DFT results

Cu2SeS (P-4m2) by r2SCAN (remark: metallic, and in good metals electrons carry most of the heat) → ratio of bulk modulus to shear modulus 5.54, compressional wave velocity 4.45 km/s, transverse sound velocity 1.70 km/s, mean sound speed 1.93 km/s, T_Debye 216 K, minimum lattice contribution to the thermal conductivity 0.62 W m-1 K-1
Rh2IrAu (P4/mmm) by r2SCAN → Rh-site Vzz -0.08 ×10²¹ V/m², quadrupole asymmetry parameter for rhodium 0.00
SnSi5 (Imm2) by PET-OMAD-S (machine-learned potential) (remark: without LO-TO splitting) → highest-frequency Γ mode without LO–TO splitting 488 cm^-1
BeAs2 (C2/c) by HSE06 with spin–orbit coupling → intrinsic carrier concentration at 600 K 5.5e+15 cm⁻³, intrinsic carrier concentration at 900 K 2.4e+17 cm⁻³